DFT results

niobium(IV) oxide in I4/mmm / r²SCAN+rVV10 / highest plasma frequency 2.00 eV / ratio of the highest to the middle plasma frequency 1.6